DFT-PBEsol gives HfZr2CN2 in I4mm a D(E) averaged from about 0.2 eV below to about 0.2 eV above E_F of 0.247 states/eV per atom.